{"formula": "Ba₂LaTaO₆", "sg": "R3̄", "case": "Mn atom occupying a Ta lattice site, 1 in every 4 substituted", "xc": "PBEsol+DMFT", "largest persistent d-electron local moment in the paramagnet [μ_B]": 2.128, "maximum instantaneous local moment of a d shell [μ_B]": 2.580}
{"formula": "LaTi2SnC", "sg": "P4/mmm", "xc": "PBEsol+DMFT", "largest persistent d-electron local moment in the paramagnet [μ_B]": 0.441, "maximum instantaneous local moment of a d shell [μ_B]": 1.643, "effective mass enhancement": 1.452}
{"formula": "PbNb₂S₆", "sg": "P3̄1m", "case": "at the lattice parameters of PbRu₂S₆", "xc": "PBEsol+DMFT", "largest persistent d-electron local moment in the paramagnet [μ_B]": 0.209, "maximum instantaneous local moment of a d shell [μ_B]": 1.680, "effective mass enhancement": 1.152}
{"formula": "RbMoTeO₆", "sg": "P312", "case": "+1% strain along [0001], no Poisson relaxation", "xc": "PBEsol+DMFT", "largest persistent d-electron local moment in the paramagnet [μ_B]": 0.368, "maximum instantaneous local moment of a d shell [μ_B]": 1.593, "effective mass enhancement": 1.590}
{"formula": "HfFeCo4", "sg": "F-43m", "case": "Al substituting for Co, 1 in 16", "xc": "PBEsol+DMFT", "largest persistent d-electron local moment in the paramagnet [μ_B]": 2.548, "maximum instantaneous local moment of a d shell [μ_B]": 2.762}
{"formula": "MgZrCo₂", "sg": "Fm3̄m", "xc": "PBEsol+DMFT", "largest persistent d-electron local moment in the paramagnet [μ_B]": 0.137, "maximum instantaneous local moment of a d shell [μ_B]": 1.390, "effective mass enhancement": 1.379}
{"formula": "Zr₃VP₄", "sg": "P3m1", "xc": "PBEsol+DMFT", "largest persistent d-electron local moment in the paramagnet [μ_B]": 0.791, "maximum instantaneous local moment of a d shell [μ_B]": 2.008, "effective mass enhancement": 1.493}
{"formula": "ZrV₂N", "sg": "P4/nmm", "xc": "PBEsol+DMFT", "largest persistent d-electron local moment in the paramagnet [μ_B]": 0.402, "maximum instantaneous local moment of a d shell [μ_B]": 1.927, "effective mass enhancement": 1.342}
{"formula": "Ta₁₅Ru", "sg": "Pm3̄m", "case": "external pressure of 10 GPa", "xc": "PBEsol+DMFT", "largest persistent d-electron local moment in the paramagnet [μ_B]": 0.054, "maximum instantaneous local moment of a d shell [μ_B]": 1.517, "effective mass enhancement": 1.005}
{"formula": "Mg₅BeNiO₈", "sg": "Immm", "xc": "PBEsol+DMFT", "largest persistent d-electron local moment in the paramagnet [μ_B]": 0.047, "maximum instantaneous local moment of a d shell [μ_B]": 1.165}
{"formula": "B2 rhodium aluminide", "xc": "PBEsol+DMFT", "largest persistent d-electron local moment in the paramagnet [μ_B]": 0.032, "maximum instantaneous local moment of a d shell [μ_B]": 1.120, "effective mass enhancement": 1.073}
{"formula": "Ca₂NiN₂", "sg": "C2/m", "xc": "PBEsol+DMFT", "largest persistent d-electron local moment in the paramagnet [μ_B]": 0.047, "maximum instantaneous local moment of a d shell [μ_B]": 1.043}
{"formula": "Ti₆GaN", "sg": "R3̄", "xc": "PBEsol+DMFT", "largest persistent d-electron local moment in the paramagnet [μ_B]": 0.190, "maximum instantaneous local moment of a d shell [μ_B]": 1.633, "effective mass enhancement": 1.272}
{"formula": "Co₂Pd₆Ni", "sg": "Fmmm", "case": "+1.5% (001) biaxial strain", "xc": "PBEsol+DMFT", "largest persistent d-electron local moment in the paramagnet [μ_B]": 1.901, "maximum instantaneous local moment of a d shell [μ_B]": 2.008}
{"formula": "Nb₄CuGa", "sg": "I422", "xc": "PBEsol+DMFT", "largest persistent d-electron local moment in the paramagnet [μ_B]": 0.120, "maximum instantaneous local moment of a d shell [μ_B]": 1.761, "effective mass enhancement": 1.115}
{"formula": "Pt₃Ni", "sg": "I4/mmm", "case": "(100) face, slab thickness = 5.7 Å", "xc": "PBEsol+DMFT", "largest persistent d-electron local moment in the paramagnet [μ_B]": 0.651, "maximum instantaneous local moment of a d shell [μ_B]": 1.067}